According to r2SCAN+rVV10, AgAuCl2 in C2/m, #12 has a hole density of states mass of 1.4 m_e, an effective density of valence states at 300 K of 4.1e+19 per cm³ and a distance to the next valence band of 0.29 eV.
According to r2SCAN+rVV10, IO2 in P21/c, #14 has a hole density of states mass of 1.0 m_e, an effective density of valence states at 300 K of 2.6e+19 per cm³ and a distance to the next valence band of 0.53 eV.
At the r2SCAN+rVV10 level, GeSb in C2/m, #12 shows a hole density of states mass of 0.63 m_e, an effective density of valence states at 300 K of 1.3e+19 per cm³ and a distance to the next valence band of 0.27 eV.
At the r2SCAN+rVV10 level, CaGeCl4 in C2, #5 shows a hole density of states mass of 2.9 m_e, an effective density of valence states at 300 K of 1.2e+20 per cm³ and a distance to the next valence band of 1.48 eV.
According to r2SCAN+U+rVV10, Mn3Sb5O9I3 in P-1, #2 has a hole density of states mass of 4.8 m_e, an effective density of valence states at 300 K of 2.6e+20 per cm³ and a distance to the next valence band of its spin of 0.01 eV.
At the r2SCAN+rVV10 level, GaTaBr6 in C2/m shows a hole density of states mass of 1.6 m_e, an effective density of valence states at 300 K of 4.9e+19 per cm³ and a distance to the next valence band of 1.44 eV.
According to r2SCAN+rVV10, MgTcCl6 in C2/m, #12 has a hole density of states mass of 3.9 m_e, an effective density of valence states at 300 K of 1.9e+20 per cm³ and a distance to the next valence band of its spin of 0.12 eV.
At the r2SCAN+rVV10 level, NpCCl in C2/m, #12 shows a hole density of states mass of 4.6 m_e, an effective density of valence states at 300 K of 2.4e+20 per cm³ and a distance to the next valence band of its spin of 0.00 eV.